DFT results

Q: What does r²SCAN give for Cd2 F8 Mg1 Sr1 (space group P2/m)?
A: The volume is 15 Å³ per atom.

Task: estimate the rVV10 result for Ag1 Ca1 Cl1 Te1 (space group R-3m).
Answer: lowest optical phonon at the zone centre (negative if imaginary) 36.04 cm⁻¹

Task: estimate the r2SCAN+rVV10 and r2SCAN result for Ge1 S2 Sn1 (space group Pmc21) (remark: signs depend on the cell's orientation).
Answer: piezoelectric strain coefficient (d15) -2.3 pC/N, piezoelectric strain coefficient (d24) -5.9 pC/N, piezoelectric strain coefficient (d31) -0.6 pC/N, piezoelectric strain coefficient (d32) -2.0 pC/N and piezoelectric strain coefficient (d33) -18.4 pC/N

Task: estimate the HSE result for a (112)-oriented Ni2 P2 S3 Se3 surface (space group P1) (top layer S (out of PS), then Se, Ni, P (out of PS) and S, from the bulk band edges).
Answer: surface ionization energy 6.4 eV

Task: estimate the r²SCAN result for Ge4 Ir1 La2 Ni3 (space group P4mm).
Answer: interband ε2 (0.5 eV) 85, interband ε2 (0.75 eV) 49, interband ε2 (1 eV) 33, interband ε2 (1.25 eV) 23, interband ε2 (1.5 eV) 16 and interband ε2 (2 eV) 13

Task: estimate the HSE06+SOC result for a Ge/Hg0.4375Zn0.4375Cd0.125S heterostructure grown on Ge(110) (remark: this method failed a lab check: barrier for electrons).
Answer: electron barrier from the first layer into the second -0.512 eV

Q: What does r²SCAN give for Rb2TlZn2F7 (space group I4/mmm)?
A: The electron mass (in the ab plane) is 0.59 m_e and the electron mass (along c) is 0.63 m_e.

Task: estimate the r2SCAN+rVV10 result for the BeO(11-20)/WN(10-10) interface (remark: this method missed its lab check).
Answer: static permittivity of the film's bulk crystal along the normal 6.71 and electronic permittivity of the film's bulk crystal along the normal 2.95

Task: estimate the r2SCAN+rVV10 result for S2 Tb1 Tl1 (space group R-3m) (T/K = 300).
Answer: lattice thermal conductivity (a) 2.4 W/(m K), lattice thermal conductivity (b) 2.4 W/(m K) and lattice thermal conductivity (c) 1.4 W/(m K)

Task: estimate the r2SCAN+U result for Li1 Mn2 O8 Ti2 V1 (space group P43212).
Answer: density 4.21 g/cm³ and energy above competing phases 5 meV/atom

Task: estimate the r²SCAN result for Fe1 Mn5 V6 (space group Immm).
Answer: density 6.63 g/cm³

Task: estimate the r²SCAN result for a (10-10)-oriented C3 Hf2 V1 surface (space group P-3m1) (film thickness 5.5 Å).
Answer: work function 3.4 eV

Q: What does r2SCAN+rVV10 give for Mn1 Rb2 S8 Zr3 (space group R3m)?
A: The band centre from the valence band top (filled shells, S 3p) is -2.86 eV.

Task: estimate the r2SCAN with HSE06 band edges result for an Ir-on-Ag antisite defect (Ir_Ag) in Ag1 Ir1 O8 S2 (space group C2/m) (remark: further charges may be stable).
Answer: unpaired electrons (charge +2) 0.00, unpaired electrons (charge +1) 1 and unpaired electrons (charge 0) 2

Q: What does r²SCAN give for Ca2Ag3Zn (space group Cm)?
A: The interband ε2 (3 eV) is 3.7 and the interband ε2 (5 eV) is 3.6.

Q: What does r²SCAN give for Ba2 N2 O12 Si6 Sr1 (space group P-3)?
A: The highest phonon frequency is 1139 cm-1, the highest longitudinal phonon frequency at gamma is 1139 cm-1, the mean phonon frequency is 483 cm-1, the Debye temperature of the mean phonon frequency is 927 K, the widest phonon gap is 139 cm-1 and the zero point energy is 89.9 meV/atom.